[rev-vdW-DF2] Pb2SbAsTe5 (space group P3m1): cell volume V (Z = 1) = 288.4 Å³
[DFT-r2SCAN] Mg3Be4S3Te4 (space group R3m): cell volume V (hexagonal axes, Z = 3) = 965.8 Å³
[DFT-r2SCAN] K2MgSnTe4 (space group I-42m): cell volume V (Z = 2) = 558.5 Å³
[DFT-PBE] B3O4Cl (space group Fdd2): cell volume V = 975.4 Å³, number of atoms in the cell = 64
[MACE-MPA-0 (machine-learned potential)] ordered Ba0.5Ca0.5CdO2 (space group P4/mmm): cell volume V (8 atoms) = 132.4 Å³
[r²SCAN+rVV10] BaCuBr3 (space group P21/c): cell volume V = 589.4 Å³, number of formula units Z = 4
[r²SCAN+rVV10] CsSnBSe3 (space group Pm): cell volume V = 206.2 Å³, number of formula units Z = 1
[optB88-vdW] LiMgSb (space group P4/nmm): cell volume V (6 atoms) = 132.6 Å³
[DFT-PBEsol] Ge2Sn3Si2C (space group Amm2): cell volume V (Z = 2) = 365.3 Å³
[DFT-PBEsol] ordered SnHf0.5Ti0.5O3 (space group Amm2): cell volume V = 265.9 Å³, number of atoms in the cell = 20, volume per atom = 13.30 Å³
[MACE-MPA-0 (machine-learned potential)] TaNbSe5 (space group C2/m): cell volume V (Z = 4) = 791.8 Å³
[r²SCAN+rVV10] ordered SbSeI0.5Cl0.5 (space group Pmn21): cell volume V (12 atoms) = 357.2 Å³
[DFT-PBEsol] Y4CTe2 (space group C2/m): cell volume V (Z = 2) = 335.5 Å³
[DFT-PBE] Ta5VC6 (space group P-3m1): cell volume V (Z = 1) = 130.7 Å³, volume per atom = 10.89 Å³
[DFT-r2SCAN] AgAu5Ge (space group P4/mmm): cell volume V = 127.6 Å³, number of atoms in the cell = 7
[DFT-PBEsol] InAl3PAs3 (space group P3m1): cell volume V = 187.4 Å³, number of atoms in the cell = 8
[DFT (LDA)] Al4P3N (space group P-43m): cell volume V = 135.7 Å³, number of formula units Z = 1
[WC] KNaGeAs2 (space group Ima2): cell volume V = 565.2 Å³, number of atoms in the cell = 20
[DFT-r2SCAN] Pt2Zn4GaSi (space group P-6m2): cell volume V (Z = 1) = 122.7 Å³, volume per atom = 15.34 Å³
[DFT-PBEsol] Co4Ni8Cu (space group C2/m): cell volume V (26 atoms) = 271.8 Å³, volume per atom = 10.45 Å³
[DFT-r2SCAN] Sr6Cu3N5 (space group P42mc): cell volume V = 545.7 Å³, number of formula units Z = 2
[DFT-r2SCAN] PuOsB4 (space group Cmmm) (remark: not the ground state): cell volume V (Z = 4) = 248.6 Å³
[HSE12] Sr2CuO3 (distrontium cuprate) (space group Immm): cell volume V (12 atoms) = 172.8 Å³
[BEEF-vdW] Pd2AgAu (space group P2/m): cell volume V = 68.22 Å³, number of atoms in the cell = 4
[PET-OMat-S (machine-learned potential)] Ta4GaSiN2 (space group P-6m2): cell volume V (8 atoms) = 109.3 Å³
[r²SCAN+SOC] ZrZnAg (space group P4/nmm): cell volume V (Z = 2) = 108.8 Å³, volume per atom = 18.13 Å³
[PET-OMAD-S (machine-learned potential)] GaAsO4 (gallium orthoarsenate) (space group C2221): cell volume V (24 atoms) = 361.2 Å³, volume per atom = 15.05 Å³
[MACE-MPA-0 (machine-learned potential)] rhombohedral BTO (space group R3m): cell volume V (hexagonal axes, 15 atoms) = 202.2 Å³
[r²SCAN+SOC] Hf3ZrC4 (space group I4/mmm): cell volume V = 201.8 Å³, number of formula units Z = 2
[DFT-r2SCAN] LiZrSe2 (space group P63/mmc): cell volume V = 161.3 Å³, number of atoms in the cell = 8
[DFT-PBEsol] ordered MgSe0.2Te0.8 (space group I-4m2): cell volume V = 636.1 Å³, number of atoms in the cell = 20, volume per atom = 31.81 Å³
[PET-OMat-S+D3(BJ) (machine-learned potential)] stannite Cu2HgGeTe4 (space group I-42m): cell volume V = 451.4 Å³, number of atoms in the cell = 16, volume per atom = 28.22 Å³